Computed values

According to DFT-r2SCAN, Hf4Al3 (P6/mmm) has a R(450 nm) of 57 %, a R(550 nm) of 61 %, a R(633 nm) of 63 % and a R(650 nm) of 63 %.

At the DFT-r2SCAN level, Zr2Ni2Cu2GaAl (P-4m2) shows an E_f of -0.5 eV atom⁻¹.

At the DFT-r2SCAN level, ZrIrAl (Pnma) shows a theoretical electronic band gap Eg with SOC included of 0.00 eV.

At the r2SCAN and r2SCAN+rVV10 level, Al5Sb3Se3 (Pmm2) (remark: signs depend on the cell's orientation) shows a r13 (ionic) of 0.33 pm/V, a r42 (ionic) of -0.43 pm/V, a r51 (ionic) of 0.48 pm/V, a r23 (ionic) of -0.58 pm/V and a r33 (ionic) of -0.08 pm/V.

At the MACE-MPA-0+D3(BJ) (machine-learned potential) level, Ag2InAlO4 (P-3m1) shows a lowest q = 0 optical phonon frequency ν_opt (minus sign if imaginary) of 41.16 cm⁻¹.

According to DFT-PBEsol, HfMo2Si2C5 (P3m1) (remark: doubtful: the cell is unstable against strain in DFT) has an elastic tensor component C11 of 313.4 GPa, an elastic tensor component C12 of 138.8 GPa, an elastic tensor component C13 of 141.1 GPa, an elastic tensor component C33 of 421.8 GPa and an elastic tensor component C44 of -78.42 GPa.

According to DFT-r2SCAN, SrIr2Zn3 (P6/mmm) has a density of states at the Fermi energy of 0.41 per eV per atom.

At the DFT-r2SCAN level, La2Zn2Al (Cmmm) shows a magnitude of the Zn quadrupole coupling constant of 15.7 MHz, a highest NQR transition frequency for Zn of 4.65 MHz, an electric field gradient Vzz at Al of 2.09 ×10²¹ V/m², an electric field gradient asymmetry η at the aluminum nucleus of 0.17, a magnitude of the Al quadrupole coupling constant of 7.42 MHz and a highest NQR transition frequency for Al of 2.21 MHz.